First-principles data

DFT-PBEsol predicts that rhombohedral B3V (R-3m, no. 166) has a logarithmic average phonon frequency ω_log of 46.0 meV, a defect-free London length λL of 66 nm, a superconducting coherence length in the clean limit of 3856 nm and an electron–phonon coupling constant times mean square phonon energy of 1097 meV².